{"compound": "Pd (palladium)", "method": "rVV10", "spin contribution to the Pd magnetic moment [Bohr magnetons]": 0.38}